{"formula": "LaBiGeN2O2", "sg": "P3m1", "case": "lattice fixed to that of LaLuGeN2O2", "xc": "B3PW91", "theoretical band gap [eV]": 2.14}
{"formula": "PbGe3", "sg": "P-4m2", "xc": "MGGAC", "density of states within about 0.2 eV of the Fermi energy [states/eV per atom]": 0.018}
{"formula": "CsK2Sb", "sg": "Fm-3m", "case": "Te on Sb's site, in the growth that favours it most", "xc": "r²SCAN+rVV10 with HSE06 band edges", "remark": "further charges may be stable", "ΔE_f(q = +1) with the Fermi energy at the VBM [eV]": -0.63, "ΔE_f(q = 0) with the Fermi energy at the VBM [eV]": 1.12}
{"formula": "Cs2LiScCl6", "sg": "R-3m", "case": "Mg_Sc defect, 3a site at (0, 0, 0)", "xc": "r²SCAN+rVV10 with HSE06 band edges", "remark": "further charges may be stable", "zero-phonon transition energy for electron capture by the q = 0 defect [eV]": 3.79, "relaxation energy for electron capture in charge state 0 [eV]": 1.68, "mean phonon energy of the q → q − 1 electron-capture transition with q = 0 [meV]": 29, "lower-bound estimate of the Huang–Rhys parameter S for electron trapping in charge state 0": 57.1, "classical activation energy for non-radiative electron capture by a centre of charge 0 [eV]": 0.66, "PL peak position for radiative electron capture by the 0 charge state [eV]": 2.11}
{"formula": "(312) Ti4Ni4Si7 surface", "sg": "I4/mmm", "xc": "RPBE", "ΔE_H (RPBE) [eV]": -0.62}
{"formula": "CsTlGeOS2", "sg": "C2/m", "xc": "r²SCAN+rVV10", "effective electron mass at 3° to the a direction [m0]": 0.41, "electron effective mass at 3° from c* [m0]": 0.93, "electron effective mass along b [m0]": 2.6}
{"formula": "MnCo2Al", "sg": "Fm-3m", "xc": "TM", "magnetization M [μB per atom]": 1.00, "measured": "saturation moment per atom = 1 μB"}
{"formula": "SrCu5Ga7", "sg": "Imm2", "xc": "DFT (r2SCAN)", "interband contribution to ε_2 at 0.5 eV": 90, "interband contribution to ε_2 at 0.75 eV": 55, "interband contribution to ε_2 at 1 eV": 54, "interband contribution to ε_2 at 1.25 eV": 48, "interband contribution to ε_2 at 1.5 eV": 45, "interband contribution to ε_2 at 2 eV": 31}
{"formula": "Fe3GaGe2", "sg": "P6/mmm", "xc": "DFT (r2SCAN)", "shear modulus [GPa]": 77.7, "Young's modulus [GPa]": 194, "ν": 0.25, "mass density [g cm⁻³]": 7.29, "K [GPa]": 128, "universal elastic anisotropy index": 0.41}
{"formula": "SnGe3Te4", "sg": "R3m", "xc": "r²SCAN + SOC", "remark": "The undoped crystal's own electrons and holes change the coefficient by 10 μV/K or more up to 10¹⁸ per cm³ at 300 K, up to 10¹⁹ at 600 K and up to 10¹⁹ at 900 K, and the second set's often at heavier doping and lower temperature too. Those values hang on the gap, and on giving electrons and holes the same relaxation time. r2SCAN usually makes a gap too narrow. HSE06 gives these bands a gap of 0.17 eV", "undoped electrical conductivity over relaxation time at 300 K [×10¹⁸ per Ω m s]": 0.095, "undoped electrical conductivity over relaxation time at 600 K [×10¹⁸ per Ω m s]": 0.70, "undoped electrical conductivity over relaxation time at 900 K [×10¹⁸ per Ω m s]": 2.3}
{"formula": "BaCa2Mg2Sn2", "sg": "R-3m", "xc": "DFT (r2SCAN)", "free-carrier plasma energy without interband screening [eV]": 1.99, "minimum principal-axis bare plasma energy ħω_p,min [eV]": 1.63, "lowest plasmon energy [eV]": 10.71, "onset of interband transitions [eV]": 0.44, "solar absorptivity of the opaque material [%]": 53, "visible transmittance T_vis at a film thickness of 10 nm [%]": 19}
{"formula": "LaRh2(100) (Fd-3m)/BaTiO3(11-20) (R3m) interface", "xc": "r²SCAN+rVV10 with HSE06 band edges", "remark": "this method failed a lab check: a barrier's change between two metals on one substrate", "Schottky barrier Φ_n [eV]": 0.217, "Schottky barrier Φ_p [eV]": 3.45}
{"formula": "KNaPH", "sg": "P3m1", "xc": "hybrid DFT (HSE06)", "a-axis length [Å]": 4.974, "c [Å]": 4.343, "mass density [g cm⁻³]": 1.679, "average nearest-neighbor distance [Å]": 2.183, "separation of the closest pair of atoms [Å]": 1.443}
{"formula": "GdLu7O12", "sg": "I212121", "xc": "DFT (r2SCAN)", "vibrational free energy F_vib at T = 50 K [meV per atom]": 57, "vibrational free energy F_vib at T = 100 K [meV per atom]": 55, "vibrational free energy F_vib at T = 200 K [meV per atom]": 44, "vibrational free energy F_vib at T = 298 K [meV per atom]": 25, "vibrational free energy F_vib at T = 600 K [meV per atom]": -71, "vibrational free energy F_vib at T = 1000 K [meV per atom]": -255}
{"formula": "CaO4", "sg": "P2/m", "xc": "SevenNet-0 (machine-learned potential)", "remark": "doubtful: it relaxed to a cell whose proportions differ from the given one's by over 8%", "E_form [eV per atom]": -1.13}
{"formula": "B2 NiHf", "sg": "Pm-3m", "xc": "mBEEF", "density of states within about 0.2 eV of the Fermi energy [states/eV per atom]": 0.810, "average v_F [10⁵ m/s]": 5.142}
{"formula": "NiAlAm3S7", "sg": "P6_3", "xc": "DFT (r2SCAN)", "absolute local spin moment on Ni including SOC [μB]": 1.28, "absolute local spin moment on Am including SOC [μB]": 5.69, "total spin moment M_spin with spin–orbit coupling (SOC) [μB per formula unit]": 17.53}
{"formula": "Ba2Au3InAl4", "sg": "P-4m2", "xc": "DFT (r2SCAN)", "V_zz at the Ba nucleus [×10²¹ V/m²]": 4.42, "EFG asymmetry (Ba)": 0.45, "Ba quadrupolar coupling constant C_Q (absolute value) [MHz]": 25.2, "highest ν_NQR(Ba) [MHz]": 13.0, "V_zz at the In nucleus [×10²¹ V/m²]": -12.9, "EFG asymmetry (In)": 0.00}
{"formula": "MgZn", "sg": "Pnma", "xc": "DFT (r2SCAN)", "width of the photon-energy range with hyperbolic dispersion [eV]": 0.00, "interband ε_2 averaged over 800–2500 nm": 47}
{"formula": "(010) orthorhombic dimolybdenum carbide surface", "case": "terminated by Mo2C over Mo2C", "xc": "DFT (r2SCAN)", "isotropic surface stress f (tensile positive) [N/m]": 0.1}
{"formula": "GaAl(PO4)2", "sg": "C2", "xc": "DFT (r2SCAN)", "elastic constant C46 [GPa]": -0.2}
{"formula": "HfGe2 on Cd2SeTe(001)", "xc": "DFT (r2SCAN)", "energy per unit interface area [J m-2]": -0.28}
{"formula": "alpha-CaAlF5", "sg": "C2/c", "xc": "DFT (r2SCAN)", "elastic constant C46 [GPa]": -17.2}
{"formula": "LaYIn2Se4", "sg": "P2/m", "xc": "r²SCAN+rVV10", "elastic constant C11 [GPa]": 72.2, "elastic constant C12 [GPa]": 21.1, "elastic constant C13 [GPa]": 27.9, "elastic constant C22 [GPa]": 70.6, "elastic constant C23 [GPa]": 27.4, "elastic constant C33 [GPa]": 67.2}
{"formula": "ordered Hf0.5Zr0.5S0.75Se1.25", "sg": "P1", "case": "P_Se defect (site 4 of 5), 1 of 10 replaced", "xc": "rVV10", "substitutional energy [eV]": 1.76}
{"formula": "NiCuAl2", "sg": "P4/mmm", "case": "lattice fixed to that of NiPtAl2", "xc": "BEEF-vdW", "lowest ω_opt(Γ) (< 0 if imaginary) [cm^-1]": 109.4}
{"formula": "Fe6Co", "sg": "R-3", "xc": "DFT (r2SCAN)", "reflectance dip wavelength [nm]": 410, "reflectance at the dip [%]": 48}
{"formula": "Sc2Ti2N3", "sg": "C2/m", "xc": "DFT (r2SCAN)", "T_c (μ* = 0.10) [K]": 0.60, "T_c (μ* = 0.16) [K]": 0.00}
{"formula": "ZnBi2O4", "sg": "C2/m", "xc": "hybrid DFT (HSE06)", "remark": "doubtful", "harmonic mean of the directional hole effective masses [m0]": 2.048}
{"formula": "(017) La3Ni4Si4 surface", "sg": "Immm", "case": "without spin polarization", "xc": "DFT (PBEsol)", "E_surf [J m-2]": 1.26}
{"formula": "Nb3S5", "sg": "P1", "xc": "DFT (r2SCAN)", "ω_p [eV]": 0.48, "v_F,rms [×10⁵ m/s]": 1.90, "ρ·λ [×10⁻¹⁶ Ω m²]": 441, "minimum plasma frequency [eV]": 0.42, "maximum plasma frequency [eV]": 0.53, "ρλ product along the best axis [×10⁻¹⁶ Ω m²]": 361}
{"formula": "MnNbO4", "sg": "Pm", "xc": "r²SCAN+U", "shear modulus [GPa]": 60.3, "Young's modulus [GPa]": 152, "ν": 0.26, "mass density [g cm⁻³]": 4.98, "K [GPa]": 84.5, "universal elastic anisotropy index": 1.8, "measured": "MnNbO4 (rutile, P42/mnm): density = 5.02 g/cm³ (293 K, pycnometry)"}